DFT results

thoreaulite (Ta₂SnO₆), at 20 GPa / DFT (r2SCAN) / orientationally averaged effective hole mass (harmonic average): 0.606 m_e
Na₂O(110) grown on Si(110), lattice match 4 / r2SCAN+rVV10 / separation work: 2.07 J/m2 / shortest interfacial contact distance: 1.70 Å / interface dipole potential: -4.05 eV
SnSe₅ (C2/m) / HSE06+SOC / intrinsic electrical conductivity in the most conductive direction divided by the relaxation time at 600 K: 0.0060 ×10¹⁸ per Ω m s / intrinsic electrical conductivity in the most conductive direction divided by the relaxation time at 900 K: 0.14 ×10¹⁸ per Ω m s / undoped electrical conductivity over relaxation time along the second principal axis at 600 K: 0.0058 ×10¹⁸ per Ω m s / undoped electrical conductivity over relaxation time along the second principal axis at 900 K: 0.14 ×10¹⁸ per Ω m s / electrical conductivity divided by relaxation time (undoped, third-best conducting axis, 600 K): 0.0034 ×10¹⁸ per Ω m s / electrical conductivity divided by relaxation time (undoped, third-best conducting axis, 900 K): 0.075 ×10¹⁸ per Ω m s
InAlSnO₅ (P6₃mc) / r2SCAN+rVV10 / formation energy: -2.2 eV/atom